Computed values

formula  space group  system  theory  result  experimental value
VF2  P21212  -  r²SCAN+U  D_calc 4.03 g/cm³; decomposition energy ΔEd (compound minus competing phases) 16 meV atom⁻¹  VF2 (tetragonal, P42/mnm): density = 3960 kg/m³, or 3.96 g/cm³
vacancy-ordered double perovskite Cs2PdBr6  Fm-3m  -  r2SCAN  D_calc 4.53 g/cm³; cohesive energy Ec 2.68 eV atom⁻¹  -
Ag  Fm-3m  +1.5% shear strain between [001] and [110]  PBE+SOC  mean Fermi speed 14.19 10⁵ m/s; shearing stress (τ) 0.382 GPa  -
orthorhombic BaTa₂Se₄  Pmm2  -  r²SCAN+rVV10  formation energy -1.31 eV atom⁻¹  -
Ni3ZnGa2  P-3m1  -  r2SCAN  total magnetic moment per atom 0.00 Bohr magnetons per atom  -
monoclinic MoReS₄  Cm  freestanding sheet, 1 layer  PBE+D3(BJ)  cleaving energy 0.58 J/m^2  -
trigonal CaZnAsI  P-3m1  -  r2SCAN  average electron effective mass 0.16 m_e  -
ScNbSi2  Pmn21  -  PBE  average volume per atom 16.6 Å³ per atom  -